Calculated properties

crystal & symmetry & system & method & inelastic lifetime τ of 2 eV electrons from PBEsol-based G0W0 [fs] & PBEsol+G₀W₀ inelastic mean free path (IMFP) of 2 eV electrons [nm] & inelastic lifetime τ of 2 eV holes from PBEsol-based G0W0 [fs] & hot-hole inelastic scattering length at 2 eV by G0W0 starting from PBEsol [nm] & PBEsol+G₀W₀ inelastic mean free path (IMFP) of 5 eV electrons [nm] \\
\hline
hexagonal AlB$_2$ & P6/mmm, no. 191 & start: PBEsol & G0W0 from PBEsol & 18.2 & 23.0 & 22.9 & 25.1 & 4.1 \\